Computed values

monoclinic Cd2Ge2P3Sb in C2, No. 5 by PET-OMat-S+D3(BJ) (machine-learned potential) -> conventional cell volume (16 atoms) 387.9 Å³
cubic Ti4Co7Si6 (titanium cobalt silicide) in Im-3m, No. 229 by PBEsol -> conventional cell volume 408.6 Å³, number of atoms in the cell 34
orthorhombic HfGeNb2O8 in Pmm2, No. 25 by r2SCAN+rVV10 -> conventional cell volume (12 atoms) 127.8 Å³, volume per atom 10.65 Å³
orthorhombic Co-Pd-Ni compound Co3PdNi in Cmcm, No. 63 by EAM (force field) -> conventional cell volume 239.7 Å³, number of atoms in the cell 20
cubic Pb2TiSnO6 (lead titanium tin oxide) in Fm-3m, No. 225 by PBE -> conventional cell volume (Z = 4) 529.4 Å³
orthorhombic V2TaNbC4 (vanadium tantalum niobium carbide) in Pmmm, No. 47 by r2SCAN -> conventional cell volume 81.62 Å³, number of formula units Z 1, volume per atom 10.20 Å³
HfPtS3Te in P3m1 by LDA -> conventional cell volume 126.7 Å³, number of formula units Z 1
orthorhombic Hf-Ag compound HfAg in Pmma, No. 51 by PET-OMAD-S (machine-learned potential) -> conventional cell volume (4 atoms) 75.04 Å³, volume per atom 18.76 Å³
hexagonal Hf3ZrN4 (hafnium zirconium nitride) in P63/mmc, No. 194 by SCAN -> conventional cell volume 185.9 Å³, number of formula units Z 2, volume per atom 11.62 Å³
tetragonal Co-Cu-Al compound Co2CuAl in I4/mmm, No. 139 by HSE06 (remark: doubtful: the cell isn't fully relaxed) -> conventional cell volume 98.88 Å³, number of formula units Z 2, volume per atom 12.36 Å³
rhombohedral Ba-Sc-Pt compound BaSc2Pt9 in R-3m, No. 166 by r2SCAN -> conventional cell volume (hexagonal axes, 36 atoms) 658.4 Å³
rhombohedral Sc2InSe (scandium indium selenide) in R3m, No. 160 by MACE-MPA-0 (machine-learned potential) -> conventional cell volume (hexagonal axes) 274.4 Å³, number of formula units Z 3